First-principles data

Task: estimate the r²SCAN result for hexagonal LiFeAlH6 (#173).
Answer: electron effective mass in the ab plane 0.92 m_0 and electron m* (∥ c) 1.0 m_0

Q: What does r²SCAN give for monoclinic K5NbO5 (#15)?
A: The effective electron mass at 23° to the a* axis is 0.59 m_0, the me*[010] is 0.60 m_0 and the effective mass mn* for electrons 4° away from [10−1] is 0.66 m_0.

Task: estimate the r2SCAN+rVV10 result for monoclinic indium telluride chloride (#14).
Answer: electron effective mass along a direction 3° from the reciprocal axis c* 0.84 m_0, me*[010] 1.4 m_0 and effective electron mass at 3° to the a direction 3.2 m_0

Task: estimate the r2SCAN+rVV10 result for Se2F (P1).
Answer: effective mass mn* for electrons 7° away from [011] 0.25 m_0, effective electron mass at 13° to the a* axis 1.4 m_0 and effective mass mn* for electrons 12° away from [1−11] 5.7 m_0

Task: estimate the r2SCAN+U result for triclinic Li6Co2OF11 (#1).
Answer: electron effective mass at 6° from the b axis 8.5 m_0 and electron effective mass along a direction 11° from the reciprocal axis c* 15 m_0

Q: What does r²SCAN give for rhombohedral RbTmO2 (#166)?
A: The electron effective mass in the ab plane is 0.53 m_0 and the electron m* (∥ c) is 0.66 m_0.

Q: What does r²SCAN give for K2Co3S4 (Fmmm)?
A: The electron effective mass along the a axis is 0.79 m_0, the electron m* (∥ c) is 1.3 m_0 and the me*[010] is 2.2 m_0.

Q: What does r2SCAN+rVV10 give for rhombohedral Bi2TeS2 (#160)?
A: The electron effective mass in the ab plane is 0.24 m_0 and the electron m* (∥ c) is 0.82 m_0.

Q: What does r2SCAN+rVV10 give for monoclinic Na3Sm2DySe6 (#12)?
A: The me*[010] is 0.44 m_0, the electron effective mass along the a axis is 0.44 m_0 and the conduction-band effective mass normal to the (001) plane is 0.64 m_0.

Q: What does r2SCAN+rVV10 give for monoclinic Na3GaSe3 (#14)?
A: The me*[010] is 0.25 m_0, the effective electron mass at 23° to the a direction is 0.25 m_0 and the electron effective mass along a direction 23° from the reciprocal axis c* is 0.28 m_0.

Q: What does r2SCAN+rVV10 give for rhombohedral Tl2ICl (#160)?
A: The electron effective mass in the ab plane is 0.50 m_0 and the electron m* (∥ c) is 0.66 m_0.

Q: What does r2SCAN+U give for orthorhombic MnVCl4 (#74)?
A: The me*[010] is 0.90 m_0 and the electron effective mass along the a axis is 7.3 m_0.

Task: estimate the r²SCAN result for rhombohedral Li3BaFeN3 (#148).
Answer: electron effective mass in the ab plane 2.4 m_0

Q: What does r2SCAN+rVV10 give for trigonal CaInP (#156)?
A: The electron effective mass in the ab plane is 0.40 m_0 and the electron m* (∥ c) is 0.41 m_0.

Task: estimate the r2SCAN+U result for Ca2LaMoO6 (P21/c).
Answer: me*[010] 0.96 m_0, electron effective mass along the a axis 0.98 m_0 and conduction-band effective mass normal to the (001) plane 4.0 m_0

Q: What does r2SCAN+rVV10 give for triclinic C30H20Cd3N14S12 (#2)?
A: The effective mass mn* for electrons 13° away from [11−1] is 22 m_0.

Q: What does r²SCAN give for orthorhombic LiAgMgCl4 (#74)?
A: The electron m* (∥ c) is 0.40 m_0, the electron effective mass along the a axis is 0.41 m_0 and the me*[010] is 0.42 m_0.

Task: estimate the r²SCAN result for tetragonal MgCdGa4S8 (#81).
Answer: electron effective mass in the ab plane 0.26 m_0 and electron m* (∥ c) 0.30 m_0

Task: estimate the r²SCAN result for monoclinic RbTmMo2O8 (#15).
Answer: effective mass mn* for electrons 2° away from [10−1] 3.0 m_0, effective mass mn* for electrons 21° away from [101] 4.3 m_0 and me*[010] 11 m_0

Q: What does r2SCAN+rVV10 give for K2Cu2PdCl6 (C2/m)?
A: The me*[010] is 1.1 m_0 and the electron m* (∥ c) is 2.7 m_0.

Task: estimate the r2SCAN+rVV10 result for monoclinic PdGa2Br8 (#12).
Answer: me*[010] 3.2 m_0 and effective mass mn* for electrons 12° away from [101] 13 m_0

Task: estimate the r2SCAN+rVV10 result for Na2ZnSiTe4 (I-42m).
Answer: electron effective mass in the ab plane 0.30 m_0 and electron m* (∥ c) 0.26 m_0

Q: What does r2SCAN+rVV10 give for tetragonal CuInSiSe4 (#82)?
A: The electron effective mass in the ab plane is 0.17 m_0 and the electron m* (∥ c) is 0.41 m_0.

Q: What does r2SCAN+rVV10 give for monoclinic C10H15NO3 (#4)?
A: The me*[010] is 2.1 m_0.